When Na6BaI8 (space group Fm-3m) is calculated with r²SCAN+rVV10 shifted to the HSE06 gap, the direct-transition absorption onset at α = 10 × 10⁴ cm⁻¹ is 5.26 eV, the absorption coefficient at 589 nm from direct transitions is 0.00 per μm and the ideal PCE at 0.5 μm absorber thickness (direct transitions only) is 0.0 %.